Computed values

[MACE-MPA-0 (machine-learned potential)] tetragonal Mg4Sc5Al in P4/mmm: unit cell volume = 223.7 Å³, number of atoms in the cell = 10
[r²SCAN] rhombohedral AlSbO3 in R-3: unit cell volume (hexagonal axes) = 443.1 Å³, number of atoms in the cell = 30, volume per atom = 14.77 Å³
[PET-OMAD-S (machine-learned potential)] wurtzite gallium nitride in P6_3mc: unit cell volume (Z = 2) = 45.52 Å³, volume per atom = 11.38 Å³
[r²SCAN+rVV10] monoclinic CdOI2 in P2_1/c: unit cell volume = 1481 Å³, number of atoms in the cell = 48, volume per atom = 30.85 Å³
[r²SCAN+rVV10] monoclinic Te2Se4 in C2/m: unit cell volume (Z = 2) = 365.5 Å³
[r²SCAN] trigonal Ag2Au9Ga4 in P-3m1: unit cell volume (15 atoms) = 270.6 Å³
[SOGGA] LaCuZn2Si in Imm2: unit cell volume = 175.0 Å³, number of atoms in the cell = 10
[GGA-PBEsol] rhombohedral IrBO3 in R-3c: unit cell volume (hexagonal axes, 30 atoms) = 273.8 Å³, volume per atom = 9.128 Å³